Simulation summary

When monoclinic Cs2MnZrNb2O6F6 (C2/m, no. 12) is calculated with r2SCAN+U+rVV10, the unit cell volume is 603.7 Å³, the number of formula units Z is 2 and the volume per atom is 16.77 Å³. We ran r²SCAN on tetragonal Mg5S4Te (I-4, no. 82) and found that its unit cell volume is 491.1 Å³ and its number of formula units Z is 2. We ran PET-OMat-S (machine-learned potential) on orthorhombic Ag2CdSnSe2Te2 (Aem2, no. 39) and found that its unit cell volume is 1026 Å³ and its number of formula units Z is 4. We ran r²SCAN on trigonal LaSb2O6 (P-31m, no. 162) and found that its unit cell volume (Z = 1) is 133.3 Å³.